Simulation summary

r2SCAN+rVV10 gives K8Bi2Se (Immm, no. 71) a vibrational entropy S_vib at T = 50 K of 125 J/(mol K), a vibrational entropy S_vib at T = 100 K of 271 J/(mol K), a vibrational entropy S_vib at T = 200 K of 447 J/(mol K), a vibrational entropy S_vib at T = 298 K of 553 J/(mol K), a vibrational entropy S_vib at T = 600 K of 744 J/(mol K) and a vibrational entropy S_vib at T = 1000 K of 883 J/(mol K).

r²SCAN predicts that tin thiohypodiphosphate (Sn2P2S6) (P21/c, no. 14) has a vibrational entropy S_vib at T = 50 K of 52 J/(mol K), a vibrational entropy S_vib at T = 100 K of 125 J/(mol K), a vibrational entropy S_vib at T = 200 K of 239 J/(mol K), a vibrational entropy S_vib at T = 298 K of 321 J/(mol K), a vibrational entropy S_vib at T = 600 K of 482 J/(mol K) and a vibrational entropy S_vib at T = 1000 K of 606 J/(mol K).

r²SCAN predicts that trivanadium tetrasulfide (V3S4) (C2/m, no. 12) has a vibrational entropy S_vib at T = 50 K of 6.3 J/(mol K), a vibrational entropy S_vib at T = 100 K of 35.0 J/(mol K), a vibrational entropy S_vib at T = 200 K of 106.4 J/(mol K), a vibrational entropy S_vib at T = 298 K of 163.1 J/(mol K), a vibrational entropy S_vib at T = 600 K of 276.5 J/(mol K) and a vibrational entropy S_vib at T = 1000 K of 364.0 J/(mol K).

r2SCAN+rVV10 predicts that LaRhTe (F-43m) has a vibrational entropy S_vib at T = 50 K of 21.3 J/(mol K), a vibrational entropy S_vib at T = 100 K of 56.1 J/(mol K), a vibrational entropy S_vib at T = 200 K of 102.6 J/(mol K), a vibrational entropy S_vib at T = 298 K of 131.4 J/(mol K), a vibrational entropy S_vib at T = 600 K of 183.0 J/(mol K) and a vibrational entropy S_vib at T = 1000 K of 221.1 J/(mol K).

r2SCAN+U gives BCAO (BaCo2(AsO4)2) (R-3, no. 148) a vibrational entropy S_vib at T = 50 K of 23 J/(mol K), a vibrational entropy S_vib at T = 100 K of 77 J/(mol K), a vibrational entropy S_vib at T = 200 K of 185 J/(mol K), a vibrational entropy S_vib at T = 298 K of 273 J/(mol K), a vibrational entropy S_vib at T = 600 K of 464 J/(mol K) and a vibrational entropy S_vib at T = 1000 K of 621 J/(mol K).

r2SCAN+rVV10 predicts that LaScTe3 (Pnma, no. 62) has a vibrational entropy S_vib at T = 50 K of 38.0 J/(mol K), a vibrational entropy S_vib at T = 100 K of 94.0 J/(mol K), a vibrational entropy S_vib at T = 200 K of 169.5 J/(mol K), a vibrational entropy S_vib at T = 298 K of 217.0 J/(mol K), a vibrational entropy S_vib at T = 600 K of 303.0 J/(mol K) and a vibrational entropy S_vib at T = 1000 K of 366.5 J/(mol K).

r²SCAN predicts that Ba4InIrO8 (Cmmm, no. 65) has a vibrational entropy S_vib at T = 50 K of 38 J/(mol K), a vibrational entropy S_vib at T = 100 K of 123 J/(mol K), a vibrational entropy S_vib at T = 200 K of 273 J/(mol K), a vibrational entropy S_vib at T = 298 K of 385 J/(mol K), a vibrational entropy S_vib at T = 600 K of 608 J/(mol K) and a vibrational entropy S_vib at T = 1000 K of 781 J/(mol K).

r2SCAN+rVV10 gives Ba5Bi3 (P63/mcm, no. 193) a vibrational entropy S_vib at T = 50 K of 116.8 J/(mol K), a vibrational entropy S_vib at T = 100 K of 232.8 J/(mol K), a vibrational entropy S_vib at T = 200 K of 364.8 J/(mol K), a vibrational entropy S_vib at T = 298 K of 443.2 J/(mol K), a vibrational entropy S_vib at T = 600 K of 582.4 J/(mol K) and a vibrational entropy S_vib at T = 1000 K of 684.0 J/(mol K).